Q: What does DFT (r2SCAN) give for NbCoRhPt (space group Pmmm)?
A: The bulk modulus K is 245 GPa.

Q: What does r2SCAN+rVV10 shifted to the HSE06 gap give for Na<sub>3</sub>Sr<sub>3</sub>GaAs<sub>4</sub> (space group P6<sub>3</sub>mc)?
A: The theoretical offset of the absorption onset above the band gap is 0.22 eV, the direct absorption edge (α = 10 μm⁻¹) is 2.53 eV, the α at 589 nm (direct transitions only) is 3.4 per μm and the ideal solar cell efficiency η (thickness L = 0.5 μm, direct absorption) is 27.1 %.